Simulation summary

Compound, Symmetry, Method, Result
Ir4ZnB3, Pmmm, r2SCAN, volume of the conventional unit cell (8 atoms) 94.40 Å³
Sc₂Se₃, R3̄m, LDA, "volume of the unit cell (hexagonal axes, 15 atoms) 337.3 Å³"
CaSiO₂S, P4mm, AM05, volume of the unit cell (Z = 1) 66.38 Å³; volume per atom 13.28 Å³
SiCO₂Cl, C2/m, r²SCAN+rVV10, cell volume (Z = 4) 357.7 Å³; volume per atom 17.89 Å³
CuAgGa₂Se₄, I4̄, TM, unit-cell volume (16 atoms) 367.0 Å³; volume per atom 22.94 Å³
MgThI6, P-31m, rVV10, unit cell volume 337.2 Å³; number of atoms in the cell 8
Ru₈Si₃Ge, Pm, PBEsol, volume of the conventional unit cell (12 atoms) 156.6 Å³
GaAl2P2Sb, I-4m2, PET-OMat-S (machine-learned potential), unit cell volume (12 atoms) 284.8 Å³
CaCu₄P₂, R3̄m, r²SCAN+rVV10, "volume of the unit cell (hexagonal axes, Z = 3) 305.1 Å³"
Fr₃SnBr₅, C2/c, r²SCAN+rVV10, cell volume (108 atoms) 4631 Å³
HfSH₂, R3̄m, HSE06+D3(BJ), cell volume V (hexagonal axes) 270.4 Å³; number of atoms in the cell 24
Y₂TiN₃, Cmmm, r²SCAN-L, cell volume V (24 atoms) 311.0 Å³
FeCo₃Pd₃, Imm2, PBEsol, unit cell volume 175.4 Å³; number of atoms in the cell 14
Zr₂N₂Te, Immm, HSE06, cell volume 194.4 Å³; number of atoms in the cell 10
TiIr₂O₆, P2₁/c, r2SCAN, conventional cell volume (Z = 8) 755.3 Å³
PdTl₂Br₅Cl, I4mm, PBEsol, unit cell volume 503.6 Å³; number of formula units Z 2